We ran r2SCAN+U on Mg3FeO4 in C2/m and found that its Debye average elastic wave velocity (v$_m$) is 5.74 km s⁻¹, its max. P-wave velocity V$_P$ over all directions is 9.13 km s⁻¹, its minimum sound velocity over all directions is 4.88 km s⁻¹, its Z$_{ac}$ (polycrystalline) is 36.5 MRayl and its minimum lattice thermal conductivity at room temperature (Cahill model) is 1.63 W m⁻¹ K⁻¹.